DFT results

Compound & Symmetry & Functional & Remark & Result \\
\hline
InTaF₆ & Fm3̄m & HSE06 & - & unit cell volume (Z = 4) 853.3 Å³; volume per atom 26.67 Å³ \\
Ba2P2O5 & P4/mmm & PBEsol & - & unit cell volume 121.3 Å³; number of atoms in the cell 9; volume per atom 13.47 Å³ \\
Ga₅N₃PAs & R3m & r2SCAN & - & unit cell volume (hexagonal axes, 30 atoms) 452.2 Å³; volume per atom 15.07 Å³ \\
ordered Na₀.₅Li₀.₅Cl & P4/mmm & r2SCAN & - & unit cell volume 78.55 Å³; number of atoms in the cell 4; volume per atom 19.64 Å³ \\
1T-PtSe₂ & - & PBE+D3(BJ) & - & unit cell volume (Z = 1) 59.45 Å³ \\
Fe₂MgO₃ & C2/m & PET-OMat-S (machine-learned potential) & not the ground state; doubtful & unit cell volume (12 atoms) 124.1 Å³; volume per atom 10.35 Å³ \\
FeCoC2O6 & P-1 & PBE+U & - & unit cell volume 99.20 Å³; number of formula units Z 1; volume per atom 9.920 Å³ \\
TiSnPt2S7Te & Cm & r2SCAN+D3(BJ) & - & unit cell volume (24 atoms) 513.4 Å³; volume per atom 21.39 Å³ \\
LiScFe2O4 & P4/mmm & SevenNet-l3i5 (machine-learned potential) & - & unit cell volume (Z = 1) 90.91 Å³ \\
Be6C2N & I4/mmm & r2SCAN & - & unit cell volume 121.3 Å³; number of formula units Z 2 \\
ZrLiNaF₆ & P312 & HSE06 & - & unit cell volume 123.4 Å³; number of formula units Z 1 \\
BaS3 & Aea2 & PBEsol+D3(BJ) & - & unit cell volume 413.7 Å³; number of formula units Z 4; volume per atom 25.85 Å³ \\
calcite CaCO₃ & - & r2SCAN & - & unit cell volume (hexagonal axes, 30 atoms) 370.3 Å³ \\
PdLi₂I₆ & P3̄1m & PET-OMAD-S+D3(BJ) (machine-learned potential) & - & unit cell volume (Z = 1) 253.1 Å³; volume per atom 28.12 Å³ \\
Co₁₂HgSi₁₆O₄₁Cl₈ & Cm & r2SCAN+U+rVV10 & - & unit cell volume 2073 Å³; number of formula units Z 2; volume per atom 13.29 Å³ \\
NiCaN & P4₂/mmc & OFR2 & - & unit cell volume (6 atoms) 86.58 Å³ \\